Calculated properties

When Ge2Se3 (space group Cmc2_1) is calculated with HSE06 with spin-orbit coupling, the excess of the least direct gap over the band gap by HSE06 with spin-orbit coupling is 0.06 eV and the narrowing of HSE06's band gap by spin-orbit coupling is 0.02 eV.
We ran HSE06 with spin-orbit coupling on AuNaTe (space group P2_1/m) and found that its excess of the least direct gap over the band gap by HSE06 with spin-orbit coupling is 0.18 eV and its narrowing of HSE06's band gap by spin-orbit coupling is 0.06 eV.